Computed values

Nb4Ni2N (Fd-3m) | DFT (r2SCAN) | elastic stiffness C11 380 GPa | elastic stiffness C12 159 GPa | elastic stiffness C44 113 GPa
Mo₃Np₂Si₄ (P2₁/c) | DFT (r2SCAN) | magnetic moment 0.8 μB/atom
In₄Co₅Fe (P4/mmm) | DFT (r2SCAN) | electric field gradient Vzz at Fe 0.63 ×10²¹ V/m² | EFG asymmetry parameter η at the Fe site 0.00
AgLaTe₂ (P2/m) | r2SCAN+rVV10 | elastic stiffness C11 61.1 GPa | elastic stiffness C12 26.1 GPa | elastic stiffness C13 24.2 GPa | elastic stiffness C22 71.0 GPa | elastic stiffness C23 24.5 GPa | elastic stiffness C33 63.7 GPa